First-principles data

crystal; space group; case; functional; remark; result
TiTa2W; F-43m; -; PBEsol with the coupling to phonons; -; Sommerfeld coefficient γ 28.42 mJ/(mol K²)
VNa3O4; Pmn21; temperature: 300; DFT (r2SCAN); -; "share of the heat-carrying phonons' scattering that is by four-phonon collisions at 300 K by the Boltzmann equation in r2SCAN 19 %; free path beyond which half of the heat is carried at 300 K by the Boltzmann equation in r2SCAN 20.4 nm"
In3Pt; P42/mnm; (001) surface; DFT-PBE; -; work function 4.00 eV
UBa2Na2O2S4; P-1; -; DFT (r2SCAN); -; calculated band gap 1.43 eV
wurtzite-derived Mg2SbN3; -; -; r2SCAN+rVV10; -; magnetic moment 0.00 μB/atom
NbTaP2; P-6m2; -; MACE-MPA-0 (machine-learned potential); -; lowest optical phonon at the zone centre (negative if imaginary) 109.4 cm⁻¹
PtKGe; Pnma; -; DFT (r2SCAN); -; "share of sunlight that a flat surface absorbs 42 %; plasmonic quality −ε1/ε2 at 633 nm 0.28; reflectance at 633 nm 55 %; transmittance of daylight through a film 10 nm thick 35 %; contrast of the reflectance between polarisations at 633 nm 11 points"
Al3BN4; Cm; -; DFT-PBE; doubtful: the cell and its end members may not have kept one structure; energy of mixing from AlN and BN in the P63mc structure 231.8 meV/atom